According to r2SCAN+rVV10, Rb2ReBr5Cl [I4mm] has a mean electron effective mass of 1.70 electron masses.
According to DFT-r2SCAN, W3SiGe5 [C2] has a density of 11.77 g/cm³, a mean distance to the nearest neighbour of 2.616 Å, a lattice constant a of 4.763 Å, a lattice constant b of 8.273 Å, a lattice constant c of 6.749 Å and a β of the conventional cell of 90.25 °.
According to PET-OMAD-S (machine-learned potential), Ga2Al3As5 [Imm2] has a volume of 23 Å³ per atom.
At the DFT-r2SCAN level, Ni5SnSi [P4/mmm] shows a mean Bader basin volume (Ni) of 12.2 Å³, a mean Bader basin volume (Sn) of 15.1 Å³ and a mean Bader basin volume (Si) of 10.6 Å³.
At the r2SCAN+rVV10 with HSE06 band edges level, Pnma BaBr2(100) on Fm-3m SrSe(100) shows a valence offset (film less substrate) of -2.25 eV and a conduction offset (film less substrate) of -0.00232 eV.
According to r2SCAN+U, Ce3O4Br [Cmcm] has an electron density of states mass of 0.77 m_e, an effective density of conduction states at 300 K of 1.7e+19 per cm³, a distance to the next conduction band of its spin of 0.06 eV, a distance to the conduction bottom of the other spin of 0.28 eV, a hole mass of 19 m_e and a hole density of states mass of 11 m_e.
At the DFT-PBEsol level, ordered In0.2Ga0.8N [I-4m2] shows a mean electron effective mass of 0.11 electron masses.
According to DFT-r2SCAN, 2H delafossite YCuO2 has a vibrational free energy (50 K) of 56 meV/atom, a vibrational free energy (100 K) of 53 meV/atom, a vibrational free energy (200 K) of 40 meV/atom, a vibrational free energy (298 K) of 19 meV/atom, a vibrational free energy (600 K) of -83 meV/atom and a vibrational free energy (1000 K) of -276 meV/atom.
According to DFT-r2SCAN, FeGe2 (iron digermanide) [C2/m] has a states at the Fermi level of 0.26 per eV per atom.
At the r2SCAN+rVV10 level, CsGaI4 (cesium tetraiodogallate) [I-4] shows an energy above hull of 0.0 meV/atom, a cohesive energy of 2.64 eV/atom, a density of 4.55 g/cm³ and a formation energy with spin-orbit coupling of -1.027 eV/atom.
At the DFT-r2SCAN level, Sr2GdBiO6 [P2_1/c] shows a hole mass (along b) of 0.98 m_e, a hole mass (along a) of 1.6 m_e and a hole mass (normal to the ab plane) of 25 m_e.
At the DFT-r2SCAN level, BaSrBr2I2 [Imma] shows a volume of 37 Å³ per atom.